Simulation summary

crystal; space group; system; theory; remark; result
Zr3AlC2 MAX phase; P63/mmc; dilute Cu impurity; r2SCAN; "it replaces Al; with a chemical potential of -0.73 eV for the replaced atom"; impurity solution energy relative to its pure element 0.66 eV
Cs3Hg2MnCl9; R-3m; -; r²SCAN + SOC; -; "magnetocrystalline anisotropy energy per unit volume 0.026 MJ/m³; MAE 0.070 meV per magnetic atom"
CdSnSbAs; R3m; -; r²SCAN+rVV10; -; "stiffness matrix element C11 87.0 GPa; stiffness matrix element C12 40.4 GPa; stiffness matrix element C13 23.5 GPa; stiffness matrix element C33 77.4 GPa; stiffness matrix element C44 13.1 GPa; stiffness matrix element C14 -4.9 GPa"
UNi2Sn; Fm-3m; -; r2SCAN; -; "absorptive part of the interband relative permittivity at 3 eV 12; absorptive part of the interband relative permittivity at 5 eV 13"
Sr2Ag3Al; Cm; -; r2SCAN; -; average volume per atom 25.4 Å^3/atom
Ba3SiO5; I4/mcm; vacant Si site (Va_{Si}); HSE06; -; "(−2/−4) level relative to the valence band maximum 1.89 eV; (−2/−4) level's depth below the conduction band minimum 3.12 eV"
MgBe2Se3; Cc; electron carriers; r²SCAN + SOC; -; "maximum PF/τ at 300 K with a Seebeck coefficient of at least 100 μV/K in magnitude 2.7 ×10¹⁰ W/(m K² s); maximum PF/τ at 600 K with a Seebeck coefficient of at least 100 μV/K in magnitude 20 ×10¹⁰ W/(m K² s)"
MnAu4Al2; I4/mmm; -; r2SCAN; -; DOS at EF with SOC 0.31 per eV per atom